Simulation summary

Task: estimate the r²SCAN+U result for monoclinic Li₄Mn₃Sn(PO₄)₄ (space group Pm).
Answer: calculated lowest direct bandgap 3.84 eV and calculated SOC-corrected band gap 3.40 eV

Task: estimate the r2SCAN result for orthorhombic YIn₄N₅ (space group Cmc2₁).
Answer: calculated lowest direct bandgap 0.93 eV

When Ag2ZnGeS4 (phase not stated) is measured, the band gap is 2.5 eV (powder). When Ag2ZnGeS4 (tetragonal) is measured, the density is 4.6799 g/cm³ (calculated from X-ray lattice parameters). When Ag2ZnGeS4 (tetragonal, I-42m) is measured, the band gap is 2.5 eV.
Q: What does r²SCANh give for kesterite-type Ag₂ZnGeS₄?
A: The calculated lowest direct bandgap is 2.16 eV, the calculated SOC-corrected band gap is 2.15 eV, the ρ is 4.66 g/cm³ and the E_hull (compound itself excluded from the hull) is -20 meV atom⁻¹.

Task: estimate the HSE06 result for K3CoFe3O8 (space group P1).
Answer: calculated lowest direct bandgap 2.68 eV, ρ 3.10 g/cm³ and E_hull (compound itself excluded from the hull) 39 meV atom⁻¹

Q: What does HSE06 give for orthorhombic Rb₃TaTe₂S₂ (space group Fmm2)?
A: The calculated lowest direct bandgap is 2.52 eV, the calculated SOC-corrected band gap is 2.44 eV and the calculated SOC-corrected minimum direct gap is 2.44 eV.

Task: estimate the HSE06 result for orthorhombic Ba₃Sb₂As₂ (space group Fdd2).
Answer: calculated lowest direct bandgap 1.09 eV

Task: estimate the HSE06 result for UTaO5 (space group P2221).
Answer: calculated lowest direct bandgap 3.18 eV

Task: estimate the r²SCAN+rVV10 result for rhombohedral Bi₆TeO₁₂ (space group R3̄).
Answer: calculated lowest direct bandgap 3.01 eV and calculated SOC-corrected band gap 2.60 eV

Q: What does HSE06 give for KCeF5 (space group Immm)?
A: The calculated lowest direct bandgap is 5.42 eV, the calculated SOC-corrected band gap is 5.20 eV and the calculated SOC-corrected minimum direct gap is 5.24 eV.

Q: What does HSE06 give for Ba2ScGaS5 (space group Cmc21)?
A: The calculated lowest direct bandgap is 2.88 eV and the calculated SOC-corrected band gap is 2.80 eV.

Task: estimate the HSE06 result for trigonal KPuSnF₆ (space group P3).
Answer: calculated lowest direct bandgap 3.65 eV

Task: estimate the HSE06 result for orthorhombic Na₂AgRhF₈ (space group Cmmm).
Answer: calculated lowest direct bandgap 2.05 eV